DFT results

Compound; Space group; Functional; Gallium 4p occupation number per atom; Gallium 4p band centre (filled states only, Fermi level at zero) [eV]
Y2ZnGa2; P4/mbm; r2SCAN; 2.5; -2.17